Simulation summary

Al2 As3 K3 (No. 11) by r2SCAN+rVV10 -> unit cell volume (16 atoms) 435.0 Å³
SnGe5 (P21/m) by rev-vdW-DF2 -> unit cell volume (Z = 2) 313.3 Å³
Cs1 Te3 Th2 (No. 164) by DFT (PBEsol) -> unit cell volume (6 atoms) 217.0 Å³
Co2 Cu1 Ni4 Pt3 (No. 5) by EAM (force field) -> unit cell volume 237.2 Å³, number of atoms in the cell 20, volume per atom 11.86 Å³
B1 Nb4 P1 Te2 (No. 164) by DFT (PBE) -> unit cell volume (8 atoms) 145.7 Å³
Ge1 Si7 Ta4 (No. 180) by DFT (r2SCAN) -> unit cell volume 1052 Å³, number of atoms in the cell 72
B8 Ga2 Mg3 Sc2 (No. 164) by DFT (r2SCAN) -> unit cell volume 173.6 Å³, number of atoms in the cell 15
bcc platinum by PET-OMAD-S (machine-learned potential) -> unit cell volume 30.40 Å³, number of atoms in the cell 2